Simulation summary

HSE06 run on non-crystalline Zr16.67Si16.67O66.67, hafnium replacing zirconium (remark: this method failed its lab check; a learned potential made the glass; the carrier often lies away from the defect) finished: standard deviation of the (0/-1) trap level above EV among sites = 0.13 eV